{"formula": "BeFe3Ta2", "sg": "R-3m", "xc": "r2SCAN", "unit cell volume (hexagonal axes, 18 atoms) [Å³]": 227.9}
{"formula": "V3Ta4", "sg": "P6/mmm", "xc": "PET-MAD-S 1.6 (machine-learned potential)", "cell volume [Å³]": 114.0, "number of atoms in the cell": 7, "volume per atom [Å³]": 16.29}
{"formula": "Ag2Co2Ba4CN", "sg": "I4/mmm", "xc": "HISS", "unit cell volume (20 atoms) [Å³]": 482.5}
{"formula": "NbAu3Se4", "sg": "P-43m", "xc": "PET-OMAD-S (machine-learned potential)", "unit-cell volume [Å³]": 219.7, "number of atoms in the cell": 8}
{"formula": "La7Pt2Ge2", "sg": "Imm2", "xc": "r2SCAN", "unit-cell volume [Å³]": 653.6, "number of formula units Z": 2}
{"formula": "InAuSn", "sg": "I4/mmm", "xc": "MACE-MPA-0 (machine-learned potential)", "unit cell volume [Å³]": 289.9, "number of formula units Z": 4}
{"formula": "Au4V", "sg": "I4/mmm", "xc": "PBEsol", "cell volume V [Å³]": 161.8, "number of atoms in the cell": 10}
{"formula": "demicheleite-(Br) (bismuth sulfide bromide)", "sg": "Pnma", "xc": "PET-OMat-S+D3(BJ) (machine-learned potential)", "cell volume (Z = 4) [Å³]": 322.2}
{"formula": "half-Heusler PdScSb", "xc": "PBEsol", "unit-cell volume [Å³]": 248.6, "number of atoms in the cell": 12}
{"formula": "PbNiIrCd", "sg": "F-43m", "xc": "HSE06", "unit-cell volume (16 atoms) [Å³]": 268.0}
{"formula": "Cu2Rh4WMo", "sg": "Cmmm", "xc": "r²SCAN+SOC", "unit cell volume [Å³]": 217.9, "number of atoms in the cell": 16}
{"formula": "Eu2O3", "sg": "C2/m", "xc": "r2SCAN", "unit cell volume [Å³]": 438.9, "number of formula units Z": 6}
{"formula": "ZrSnSe4", "sg": "Imm2", "xc": "r²SCAN+rVV10", "unit cell volume (12 atoms) [Å³]": 317.9, "volume per atom [Å³]": 26.49}
{"formula": "Gd2I5", "sg": "P21/m", "xc": "r²SCAN+rVV10", "unit cell volume (Z = 2) [Å³]": 524.7}
{"formula": "CuMgP", "sg": "P4/nmm", "xc": "HSE12", "volume of the unit cell [Å³]": 90.68, "number of atoms in the cell": 6, "volume per atom [Å³]": 15.11}
{"formula": "Al2MgTe4", "sg": "P-42m", "xc": "r²SCAN+rVV10", "unit cell volume (7 atoms) [Å³]": 224.3, "volume per atom [Å³]": 32.04}